Simulation summary

NiFeHf4 (I422, no. 97) by r2SCAN -> G-modulus 28.7 GPa, modulus of elasticity 79.9 GPa, Poisson's coefficient ν 0.39, ρ 12.7 g cm⁻³, bulk modulus (K) 126 GPa, A_U 3.0
CoMgLa2Ba (P4/mmm, no. 123) by r2SCAN -> G-modulus 18.6 GPa, modulus of elasticity 47.0 GPa, Poisson's coefficient ν 0.26, ρ 5.16 g cm⁻³, bulk modulus (K) 32.9 GPa, A_U 0.16
ZnPtHfMg (F-43m, no. 216) by r2SCAN -> G-modulus 47.3 GPa, modulus of elasticity 127 GPa, Poisson's coefficient ν 0.34, ρ 11.4 g cm⁻³, bulk modulus (K) 134 GPa, A_U 1.8
Ti4CoSb2 (I4/mcm) by r2SCAN -> G-modulus 64 GPa, modulus of elasticity 157 GPa
L12 Pd3La (Pm-3m, no. 221) by r2SCAN -> G-modulus 47 GPa, modulus of elasticity 124 GPa
Al5Ga5OsRu4 (I4, no. 79) by r2SCAN -> G-modulus 131 GPa, modulus of elasticity 318 GPa
ZnCo2La (R-3m, no. 166) by r2SCAN -> G-modulus 30.9 GPa, modulus of elasticity 82.6 GPa, Poisson's coefficient ν 0.34, ρ 6.97 g cm⁻³, bulk modulus (K) 80.2 GPa, A_U 2.3
LiNaCsSb (Pmn2_1, no. 31) by r2SCAN+rVV10 -> G-modulus 8 GPa, modulus of elasticity 21 GPa
Al17La2 (R-3m, no. 166) by r2SCAN -> G-modulus 31 GPa, modulus of elasticity 83 GPa
RhSCl (P63mc) by r2SCAN -> G-modulus 16 GPa, modulus of elasticity 39 GPa
AlAgSc (P6_3/mmc, no. 194) by r2SCAN -> G-modulus 52.5 GPa, modulus of elasticity 132 GPa, Poisson's coefficient ν 0.26, ρ 5.32 g cm⁻³, bulk modulus (K) 86.8 GPa, A_U 0.29
Al5Co2 (P6_3/mmc, no. 194) by r2SCAN -> G-modulus 95 GPa, modulus of elasticity 231 GPa